Simulation summary

When HfSn₂S₆ [P3̄1m] is calculated with HSE06 (remark: doubtful: it includes the strain energy of another functional's geometry), the formation energy is -0.79 eV/atom. When K₇BiO₂ [Cmmm] is calculated with r²SCAN+rVV10, the formation energy is -0.88 eV/atom. When NiZrSe5 [C2/m] is calculated with r²SCAN+rVV10, the formation energy is -0.83 eV/atom. When Hf₄Zr₄CN [C2/m] is calculated with PBEsol, the formation energy is -0.60 eV/atom. When InGaS₃ [Cmc2₁] is calculated with MACE-MPA-0+D3(BJ) (machine-learned potential), the formation energy is -0.74 eV/atom. We ran r²SCAN on cadmium disulfate (CdS₂O₇) [P2₁/c] and found that its formation energy is -1.42 eV/atom. When bixbyite-type ferric oxide is calculated with r²SCAN+U, the formation energy is -1.66 eV/atom. In the lab, Fe2O3 (haematite, R-3c) shows a formation enthalpy of -1.708 eV/atom (298.15 K). When Zn2GaAl2 [P2/m] is calculated with PET-OMat-S (machine-learned potential), the formation energy is 0.10 eV/atom. We ran PET-OMat-S (machine-learned potential) on NbPdPt [I4mm] and found that its formation energy is -0.55 eV/atom. We ran r²SCAN on CaY₂Ag₂Al₇ [R3̄m] and found that its formation energy is -0.47 eV/atom. When BaGaH₅ [F4̄3m] is calculated with PET-OMAD-S+D3(BJ) (machine-learned potential), the formation energy is -0.32 eV/atom. We ran r²SCAN on Pu2O2S [P63/mmc] and found that its formation energy is -3.10 eV/atom. We ran r²SCAN+rVV10 on C₁₂H₁₂NaO₁₂Yb [C222₁] and found that its formation energy is -0.95 eV/atom. We ran r²SCAN on V5MoFe2 [I4/mmm] and found that its formation energy is -0.08 eV/atom. When Cs2Co2PdSe4 [Fmmm] is calculated with r²SCAN+rVV10, the formation energy is -0.72 eV/atom. We ran RPA@r²SCAN on Sc₃FeSn [Pm3̄m] (remark: doubtful: it includes the strain energy of another functional's geometry) and found that its formation energy is -0.06 eV/atom. We ran RPBE on BaTe4O9 [C2/c] and found that its formation energy is -1.21 eV/atom. We ran r²SCAN on UTcC₂ [Pnma] and found that its formation energy is -0.27 eV/atom. We ran r²SCAN+U+rVV10 on SrCo₂Br₆ [C2/c] and found that its formation energy is -1.18 eV/atom. When CrSn₂TaO₈ [Immm] is calculated with r²SCAN, the formation energy is -2.31 eV/atom. We ran r²SCAN on ditungsten carbide (W₂C) [P3̄1m] and found that its formation energy is 0.01 eV/atom. In the lab, W2C (hexagonal) shows a formation enthalpy of -0.0912 eV/atom (298 K). When HfTiNbSn [P4mm] is calculated with rVV10 (remark: doubtful: it includes the strain energy of another functional's geometry), the formation energy is -0.21 eV/atom. We ran r²SCAN+rVV10 on AlAsS₄ [I4̄] and found that its formation energy is -0.52 eV/atom. When CaGa₂I₆ [R3] is calculated with r²SCAN+rVV10, the formation energy is -0.97 eV/atom. We ran revPBE+D3 on Sc₅Ge₃ [P6₃/mcm] and found that its formation energy is -0.95 eV/atom. When LaN2 [C2/c] is calculated with r²SCAN, the formation energy is -1.05 eV/atom. We ran r²SCAN on In₃Ga₂N₅ [R3m] and found that its formation energy is -0.23 eV/atom. When CaYPt₄Ga₂ [P6̄m2] is calculated with r²SCAN, the formation energy is -1.01 eV/atom. When L12 PaIr₃ is calculated with r²SCAN, the formation energy is -0.89 eV/atom. We ran HSE06 on Ba2TiTaO6 [Fm-3m] (remark: doubtful: it includes the strain energy of another functional's geometry) and found that its formation energy is -3.17 eV/atom. When Au3N [Pm-3m] is calculated with rev-vdW-DF2, the formation energy is 0.89 eV/atom. When clausthalite (lead selenide) is calculated with PBEsol, the formation energy is -0.53 eV/atom. Measurements on it find a formation enthalpy of -24.6 kcal/mol (clausthalite).